First-principles data

formula, symmetry, theory, position of the reflectivity dip [nm], dip reflectance [%]
Mg5Cu4Ag, P4/mmm, r2SCAN meta-GGA, 690, 69
ZrCu3, "Pmmn, #59", r2SCAN meta-GGA, 530, 48
YNiIn2, Cmcm, r2SCAN meta-GGA, 460, 45
YAuP2, "P4/nmm, #129", r2SCAN meta-GGA, 390, 39
MgRh2Cu, P4/mmm, r2SCAN meta-GGA, 540, 55
PdAu2Zn, "P4/mmm, #123", r2SCAN meta-GGA, 420, 48
IrZn3, I4/mmm, r2SCAN meta-GGA, 430, 40
Ru2RhAl3, "P4/mmm, #123", r2SCAN meta-GGA, 570, 36
WAl2, "Cmcm, #63", r2SCAN meta-GGA, 600, 44
ScHfPd4Ga2, "P-6m2, #187", r2SCAN meta-GGA, 580, 33
Y2MgNi2, Cmmm, r2SCAN meta-GGA, 420, 51
Ba2AgO2Cl2, "I4/mmm, #139", r2SCAN meta-GGA, 730, 5
Y2PdZn7, "P-4m2, #115", r2SCAN meta-GGA, 400, 36
Pt9AuGa2, "P4/mmm, #123", r2SCAN meta-GGA, 740, 60
SrSc4O6, "Cmcm, #63", r2SCAN meta-GGA, 460, 3
BaLa4Ag5, "P4/mmm, #123", r2SCAN meta-GGA, 620, 46
Ba2SrMg9, "R-3m, #166", r2SCAN meta-GGA, 510, 64
Ba2Pd6SnB, "R-3m, #166", r2SCAN meta-GGA, 740, 41
Ba2CuSbO6, "I4/mmm, #139", r2SCAN meta-GGA, 440, 6
Ca4Bi2N, "I4/mmm, #139", r2SCAN+rVV10, 690, 5
SrAl2, "P4/nmm, #129", r2SCAN meta-GGA, 400, 56
Nb4InSnC2, "P-6m2, #187", r2SCAN meta-GGA, 680, 45
NbRu, "P4/mmm, #123", r2SCAN meta-GGA, 650, 54
Sc2MgFe, "P4/mmm, #123", r2SCAN meta-GGA, 740, 51
NbNiCu, "P-6m2, #187", r2SCAN meta-GGA, 640, 54
LaIrAl2, R-3m, r2SCAN meta-GGA, 520, 44
SrPtP2, P2/m, r2SCAN meta-GGA, 520, 36
Y2Pt2Ga, Immm, r2SCAN meta-GGA, 400, 30
Mg7Rh2In2, Immm, r2SCAN meta-GGA, 610, 57
SmAgSi, "P-62m, #189", r2SCAN meta-GGA, 620, 46
La2Cu3Zn4Al, P-4m2, r2SCAN meta-GGA, 580, 54
Hf2BN, "Cmcm, #63", r2SCAN meta-GGA, 470, 40